Calculated properties

Q: What does rev-vdW-DF2 give for SnPtS$_{4}$ (C2/m, monoclinic)?
A: The unit cell volume is 253.6 Å³ and the number of formula units Z is 2.

Q: What does DFT-r2SCAN give for KTiCd$_{5}$ (P2$_{1}$/m, monoclinic)?
A: The unit cell volume is 395.1 Å³ and the number of formula units Z is 2.

Task: estimate the r2SCAN+rVV10 result for UBr3F (C2/m, no. 12).
Answer: unit cell volume (Z = 4) 584.8 Å³

Q: What does DFT (LDA) give for AlGaN$_{2}$ (Cm, monoclinic)?
A: The unit cell volume is 174.2 Å³ and the number of formula units Z is 4.

Task: estimate the r2SCAN+D3(BJ) result for ZrSnS4 (P2/m).
Answer: unit cell volume 138.3 Å³ and number of atoms in the cell 6

Q: What does r2SCAN+rVV10 give for MgSc$_{2}$TaS$_{6}$ (Imma, orthorhombic)?
A: The unit cell volume is 1689 Å³ and the number of atoms in the cell is 80.

Task: estimate the PET-OMat-S (machine-learned potential) result for WMo (Cmmm).
Answer: unit cell volume 191.8 Å³ and number of atoms in the cell 12

Task: estimate the PBE+D3 result for NaSn$_{2}$ (I4/mmm, tetragonal).
Answer: unit cell volume 162.6 Å³ and number of formula units Z 2

Q: What does rev-vdW-DF2 give for Sc$_{2}$Ge$_{2}$S$_{5}$ (P-3m1, trigonal)?
A: The unit cell volume (9 atoms) is 186.0 Å³ and the volume per atom is 20.67 Å³.

Task: estimate the DFT-r2SCAN result for Nb$_{3}$Ru$_{4}$Mo (P4/mmm, tetragonal).
Answer: unit cell volume 124.4 Å³, number of formula units Z 1 and volume per atom 15.56 Å³

Task: estimate the rVV10 result for Mo$_{3}$S$_{4}$Se$_{2}$ (Cm, monoclinic).
Answer: unit cell volume 360.4 Å³ and number of formula units Z 2

Task: estimate the DFT-PBEsol result for Hf$_{3}$SbTe$_{3}$ (P6$_{3}$/m, hexagonal).
Answer: unit cell volume (Z = 2) 400.5 Å³ and volume per atom 28.61 Å³

Task: estimate the DFT-PBEsol result for HfAgAu$_{3}$ (Amm2, orthorhombic) (remark: doubtful: it relaxed to a cell whose proportions differ from the given one's by over 8%).
Answer: unit cell volume 352.2 Å³ and number of atoms in the cell 20

Q: What does DFT-r2SCAN give for Pb$_{2}$VO$_{2}$F$_{5}$ (P-1, triclinic)?
A: The unit cell volume is 288.6 Å³ and the number of formula units Z is 2.

Task: estimate the r2SCAN+rVV10 result for C10H6CuN4O4 (P21/c).
Answer: unit cell volume 489.0 Å³ and number of atoms in the cell 50

Task: estimate the SevenNet-0 (machine-learned potential) result for B1 MgSe.
Answer: unit cell volume 167.5 Å³ and number of formula units Z 4

Task: estimate the r2SCAN+rVV10 result for Ra$_{2}$P$_{2}$S$_{6}$ (P31m, trigonal).
Answer: unit cell volume 765.3 Å³ and number of formula units Z 3

Q: What does DFT-r2SCAN give for Fe$_{5}$Ga$_{3}$Ge$_{2}$ (Cmcm, orthorhombic)?
A: The unit cell volume (40 atoms) is 550.8 Å³ and the volume per atom is 13.77 Å³.

Q: What does r2SCANh give for RbCa$_{8}$Ga$_{9}$Ta$_{2}$WSi$_{6}$O$_{42}$ (C2, monoclinic)?
A: The unit cell volume (138 atoms) is 1719 Å³ and the volume per atom is 12.46 Å³.

Q: What does r2SCAN+D4 give for TiV6O17 (C2/m)?
A: The unit cell volume (96 atoms) is 1236 Å³ and the volume per atom is 12.87 Å³.

Q: What does r2SCAN+rVV10 give for GeSe3S (Pbcm)?
A: The unit cell volume (Z = 4) is 567.6 Å³ and the volume per atom is 28.38 Å³.

Q: What does r2SCAN+SOC give for PbS$_{2}$ (I4/mcm, tetragonal)?
A: The unit cell volume is 285.8 Å³ and the number of atoms in the cell is 12.

Q: What does rMS-RPBEl give for SrCd3Ga2 (P6/mmm)?
A: The unit cell volume (Z = 1) is 144.0 Å³.

Task: estimate the GFN1-xTB (tight binding) result for SiC (P-4m2, tetragonal).
Answer: unit cell volume (Z = 4) 90.58 Å³

Q: What does DFT-PBEsol give for CdPbSSe (P-6m2, hexagonal)?
A: The unit cell volume (Z = 2) is 193.1 Å³ and the volume per atom is 24.13 Å³.

Task: estimate the r2SCAN+SOC result for Sc$_{3}$Si$_{2}$ (P4/mbm, tetragonal).
Answer: unit cell volume (10 atoms) 193.9 Å³

Q: What does DFT-PBE give for CrMo$_{3}$FeCoB$_{4}$ (Pm, monoclinic)?
A: The unit cell volume (10 atoms) is 100.3 Å³.

Task: estimate the DFT-r2SCAN result for Mg$_{2}$CdO$_{3}$ (P-6m2, hexagonal).
Answer: unit cell volume 154.0 Å³ and number of formula units Z 2

Q: What does DFT-PBEsol give for Co$_{3}$NiB$_{4}$ (Pm, monoclinic)?
A: The unit cell volume (8 atoms) is 60.89 Å³ and the volume per atom is 7.611 Å³.

Task: estimate the DFT-PBEsol result for Sr$_{4}$Te$_{3}$ (C2/m, monoclinic).
Answer: unit cell volume (14 atoms) 553.1 Å³ and volume per atom 39.51 Å³

Task: estimate the DFT-PBEsol result for chalcopyrite AgGaS$_{2}$.
Answer: unit cell volume 335.2 Å³, number of formula units Z 4 and volume per atom 20.95 Å³

Task: estimate the rSCAN result for PdTe (P63mc).
Answer: unit cell volume (4 atoms) 105.6 Å³